DFT results

crystal  symmetry  system  theory  remark  result
AgAsCa<sub>2</sub>Ni<sub>2</sub>O<sub>12</sub>V<sub>2</sub>  P2<sub>1</sub>/c, No. 14  temperature: 300  r2SCAN+U  without scattering by spins  r2SCAN+U Boltzmann-transport lattice thermal conductivity κ<sub>l</sub> along the highest-κ direction at 300 K 1.68 W/(m·K); r2SCAN+U BTE mean phonon thermal conductivity at 300 K neglecting phonon-isotope scattering 1.48 W/(m·K); lattice thermal conductivity along the a axis at 300 K from the Boltzmann transport equation with r2SCAN+U 1.34 W/(m·K); lattice thermal conductivity along the b axis at 300 K (BTE, r2SCAN+U) 1.43 W/(m·K); lattice thermal conductivity along the c axis at 300 K (BTE, r2SCAN+U) 1.65 W/(m·K)
FeIrO4  P2/c  temperature: 300  r2SCAN+U  without scattering by electrons or spins; metallic, and in good metals electrons carry most of the heat; the lattice part leaves out scattering by electrons, so may be too high  r2SCAN+U Boltzmann-transport lattice thermal conductivity κ<sub>l</sub> along the highest-κ direction at 300 K 17.12 W/(m·K); r2SCAN+U BTE mean phonon thermal conductivity at 300 K neglecting phonon-isotope scattering 13.53 W/(m·K); lattice thermal conductivity along the a axis at 300 K from the Boltzmann transport equation with r2SCAN+U 11.83 W/(m·K); lattice thermal conductivity along the b axis at 300 K (BTE, r2SCAN+U) 11.86 W/(m·K); lattice thermal conductivity along the c axis at 300 K (BTE, r2SCAN+U) 16.72 W/(m·K)
MoOF3  Imm2  temperature: 300  r2SCAN+U+rVV10  without scattering by spins  r2SCAN+U Boltzmann-transport lattice thermal conductivity κ<sub>l</sub> along the highest-κ direction at 300 K 6.88 W/(m·K); r2SCAN+U BTE mean phonon thermal conductivity at 300 K neglecting phonon-isotope scattering 3.98 W/(m·K); lattice thermal conductivity along the a axis at 300 K from the Boltzmann transport equation with r2SCAN+U 6.88 W/(m·K); lattice thermal conductivity along the b axis at 300 K (BTE, r2SCAN+U) 2.02 W/(m·K); lattice thermal conductivity along the c axis at 300 K (BTE, r2SCAN+U) 2.94 W/(m·K)
Cu2Ta4O11  C2/c  temperature: 300  r2SCAN+U  -  r2SCAN+U Boltzmann-transport lattice thermal conductivity κ<sub>l</sub> along the highest-κ direction at 300 K 2.93 W/(m·K); r2SCAN+U BTE mean phonon thermal conductivity at 300 K neglecting phonon-isotope scattering 2.14 W/(m·K); four-phonon contribution to the total scattering rate of heat-carrying phonons at 300 K (BTE, r2SCAN+U) 16.9 %; r2SCAN+U BTE phonon MFP at 50% thermal conductivity accumulation at 300 K 4.5 nm; lattice thermal conductivity along the a axis at 300 K from the Boltzmann transport equation with r2SCAN+U 1.91 W/(m·K); lattice thermal conductivity along the b axis at 300 K (BTE, r2SCAN+U) 1.64 W/(m·K)